r2SCAN gives Rh2O3 (space group Pbcn, orthorhombic) (temp. 600 K) an a-axis phonon thermal conductivity κph of 18 W/(m·K), a lattice thermal conductivity κl in the b direction of 21 W/(m·K) and a lattice thermal conductivity along the c axis of 21 W/(m·K). r²SCAN+rVV10 predicts that Rb2CoS2 (space group Ibam, orthorhombic) (temp. 300 K) has an a-axis phonon thermal conductivity κph of 1.3 W/(m·K), a lattice thermal conductivity κl in the b direction of 0.84 W/(m·K) and a lattice thermal conductivity along the c axis of 2.3 W/(m·K). r²SCAN+rVV10 predicts that Cs2IrBr4Cl2 (space group I4/mmm, tetragonal) (temp. 300 K) has a lattice component of thermal conductivity (κl) of 0.59 W/(m·K), a lattice thermal conductivity without isotope scattering of 0.60 W/(m·K), a polycrystalline lattice thermal conductivity (100 nm grain size) of 0.51 W/(m·K), a lattice contribution to the thermal diffusivity of 0.47 mm²/s, a CV per unit volume of 1.27 MJ/(m³ K) and an anharmonic phonon linewidth as a percentage of phonon frequency (weighted by heat capacity) of 3.7. r2SCAN gives CaCu3O4 (space group Cmmm, orthorhombic) (temp. 300 K) an a-axis phonon thermal conductivity κph of 7.7 W/(m·K), a lattice thermal conductivity κl in the b direction of 7.0 W/(m·K) and a lattice thermal conductivity along the c axis of 3.5 W/(m·K). r²SCAN+U predicts that SrMo2O2(P2O7)2 (space group P21/c) (at 600 K) has an a-axis phonon thermal conductivity κph of 1.1 W/(m·K), a lattice thermal conductivity κl in the b direction of 1.1 W/(m·K) and a lattice thermal conductivity along the c axis of 1.2 W/(m·K). r2SCAN gives CuScZrS4 (space group Imma, orthorhombic) (temp. 600 K) a lattice component of thermal conductivity (κl) of 2.5 W/(m·K), a lattice thermal conductivity without isotope scattering of 2.5 W/(m·K), a polycrystalline lattice thermal conductivity (100 nm grain size) of 1.7 W/(m·K), a lattice contribution to the thermal diffusivity of 1.3 mm²/s, a CV per unit volume of 2.00 MJ/(m³ K) and an anharmonic phonon linewidth as a percentage of phonon frequency (weighted by heat capacity) of 5.5. r2SCAN predicts that MgSiAsP (space group I2_12_12_1, orthorhombic) (temp. 300 K) has an a-axis phonon thermal conductivity κph of 18 W/(m·K), a lattice thermal conductivity κl in the b direction of 19 W/(m·K) and a lattice thermal conductivity along the c axis of 16 W/(m·K). r²SCAN+U gives Ba2MnO4 (space group I4/mmm, tetragonal) (temp. 600 K) an a-axis phonon thermal conductivity κph of 3.7 W/(m·K), a lattice thermal conductivity κl in the b direction of 3.7 W/(m·K) and a lattice thermal conductivity along the c axis of 1.6 W/(m·K). r2SCAN predicts that CoAuS2 (space group P63/mmc) (at 600 K) has a lattice component of thermal conductivity (κl) of 16 W/(m·K), a lattice thermal conductivity without isotope scattering of 16 W/(m·K), a polycrystalline lattice thermal conductivity (100 nm grain size) of 9.6 W/(m·K), a lattice contribution to the thermal diffusivity of 6.6 mm²/s, a CV per unit volume of 2.37 MJ/(m³ K) and an anharmonic phonon linewidth as a percentage of phonon frequency (weighted by heat capacity) of 5.5. r2SCAN gives La2MnAgAs2O2 (space group P-4m2, tetragonal) (temp. 600 K) (remark: metallic, and in good metals electrons carry most of the heat; the lattice part leaves out scattering by electrons, so may be too high) a lattice component of thermal conductivity (κl) of 1.6 W/(m·K), a lattice thermal conductivity without isotope scattering of 1.6 W/(m·K), a polycrystalline lattice thermal conductivity (100 nm grain size) of 1.4 W/(m·K), a lattice contribution to the thermal diffusivity of 0.79 mm²/s, a CV per unit volume of 2.07 MJ/(m³ K) and an anharmonic phonon linewidth as a percentage of phonon frequency (weighted by heat capacity) of 7.1. r2SCAN predicts that ZrGeO4 (space group I4_1/amd, tetragonal) (temp. 600 K) has a lattice component of thermal conductivity (κl) of 6.9 W/(m·K), a lattice thermal conductivity without isotope scattering of 6.9 W/(m·K), a polycrystalline lattice thermal conductivity (100 nm grain size) of 5.6 W/(m·K), a lattice contribution to the thermal diffusivity of 2.1 mm²/s, a CV per unit volume of 3.19 MJ/(m³ K) and an anharmonic phonon linewidth as a percentage of phonon frequency (weighted by heat capacity) of 3.0. r2SCAN gives RuP2O7 (space group P-1) (at 300 K) a lattice component of thermal conductivity (κl) of 8.1 W/(m·K), a lattice thermal conductivity without isotope scattering of 8.2 W/(m·K), a polycrystalline lattice thermal conductivity (100 nm grain size) of 5.1 W/(m·K), a lattice contribution to the thermal diffusivity of 3.9 mm²/s, a CV per unit volume of 2.06 MJ/(m³ K) and an anharmonic phonon linewidth as a percentage of phonon frequency (weighted by heat capacity) of 1.2. r2SCAN predicts that Ca2MnAs2 (space group Cmc2_1, orthorhombic) (temp. 600 K) has a lattice component of thermal conductivity (κl) of 1.5 W/(m·K), a lattice thermal conductivity without isotope scattering of 1.5 W/(m·K), a polycrystalline lattice thermal conductivity (100 nm grain size) of 1.3 W/(m·K), a lattice contribution to the thermal diffusivity of 0.92 mm²/s, a CV per unit volume of 1.67 MJ/(m³ K) and an anharmonic phonon linewidth as a percentage of phonon frequency (weighted by heat capacity) of 2.9. r²SCAN+rVV10 gives KDy2Cl7 (space group P2_1/c, monoclinic) (temp. 300 K) an a-axis phonon thermal conductivity κph of 0.72 W/(m·K), a lattice thermal conductivity κl in the b direction of 0.61 W/(m·K) and a lattice thermal conductivity along the c axis of 0.30 W/(m·K). r²SCAN+rVV10 gives GeTe2 (space group I-42d, tetragonal) (temp. 600 K) a lattice component of thermal conductivity (κl) of 0.63 W/(m·K), a lattice thermal conductivity without isotope scattering of 0.64 W/(m·K), a polycrystalline lattice thermal conductivity (100 nm grain size) of 0.57 W/(m·K), a lattice contribution to the thermal diffusivity of 0.52 mm²/s, a CV per unit volume of 1.21 MJ/(m³ K) and an anharmonic phonon linewidth as a percentage of phonon frequency (weighted by heat capacity) of 3.9. r²SCAN+rVV10 gives Mg2Ga2Se2S3 (space group P-3m1, trigonal) (temp. 300 K) a lattice component of thermal conductivity (κl) of 7.7 W/(m·K), a lattice thermal conductivity without isotope scattering of 8.0 W/(m·K), a polycrystalline lattice thermal conductivity (100 nm grain size) of 5.0 W/(m·K), a lattice contribution to the thermal diffusivity of 4.4 mm²/s, a CV per unit volume of 1.77 MJ/(m³ K) and an anharmonic phonon linewidth as a percentage of phonon frequency (weighted by heat capacity) of 1.8. r²SCAN+U gives rhombohedral FeF3 (space group R-3c, rhombohedral) (temp. 300 K) a lattice component of thermal conductivity (κl) of 6.5 W/(m·K), a lattice thermal conductivity without isotope scattering of 6.5 W/(m·K), a polycrystalline lattice thermal conductivity (100 nm grain size) of 5.4 W/(m·K), a lattice contribution to the thermal diffusivity of 2.4 mm²/s, a CV per unit volume of 2.68 MJ/(m³ K) and an anharmonic phonon linewidth as a percentage of phonon frequency (weighted by heat capacity) of 2.7. r2SCAN predicts that MgSeO4 (space group Cmcm, orthorhombic) (temp. 600 K) has an a-axis phonon thermal conductivity κph of 5.3 W/(m·K), a lattice thermal conductivity κl in the b direction of 3.8 W/(m·K) and a lattice thermal conductivity along the c axis of 3.7 W/(m·K). r2SCAN predicts that CuCo4GaS8 (space group F-43m, cubic) (temp. 300 K) has a lattice component of thermal conductivity (κl) of 21 W/(m·K), a lattice thermal conductivity without isotope scattering of 21 W/(m·K), a polycrystalline lattice thermal conductivity (100 nm grain size) of 8.5 W/(m·K), a lattice contribution to the thermal diffusivity of 9.1 mm²/s, a CV per unit volume of 2.29 MJ/(m³ K) and an anharmonic phonon linewidth as a percentage of phonon frequency (weighted by heat capacity) of 0.54. r²SCAN+U gives Fe2V(PO4)3 (space group C2/c) (at 300 K) an a-axis phonon thermal conductivity κph of 2.2 W/(m·K), a lattice thermal conductivity κl in the b direction of 2.2 W/(m·K) and a lattice thermal conductivity along the c axis of 2.2 W/(m·K). r²SCAN+U gives K2NiF4-type SrLaCoO4 (space group I4mm, tetragonal) (temp. 300 K) an a-axis phonon thermal conductivity κph of 7.7 W/(m·K), a lattice thermal conductivity κl in the b direction of 7.7 W/(m·K) and a lattice thermal conductivity along the c axis of 6.5 W/(m·K). r²SCAN+rVV10 gives Ba2Ag2AsP (space group P-6m2, hexagonal) (temp. 300 K) an a-axis phonon thermal conductivity κph of 3.2 W/(m·K), a lattice thermal conductivity κl in the b direction of 3.2 W/(m·K) and a lattice thermal conductivity along the c axis of 2.8 W/(m·K). r²SCAN+rVV10 gives LiBaAs (space group P-6m2, hexagonal) (temp. 300 K) an a-axis phonon thermal conductivity κph of 3.8 W/(m·K), a lattice thermal conductivity κl in the b direction of 3.8 W/(m·K) and a lattice thermal conductivity along the c axis of 4.3 W/(m·K). r2SCAN gives CaPdTe (space group P6_3/mmc, hexagonal) (temp. 300 K) a lattice component of thermal conductivity (κl) of 1.2 W/(m·K), a lattice thermal conductivity without isotope scattering of 1.2 W/(m·K), a polycrystalline lattice thermal conductivity (100 nm grain size) of 0.98 W/(m·K), a lattice contribution to the thermal diffusivity of 0.70 mm²/s, a CV per unit volume of 1.67 MJ/(m³ K) and an anharmonic phonon linewidth as a percentage of phonon frequency (weighted by heat capacity) of 5.5.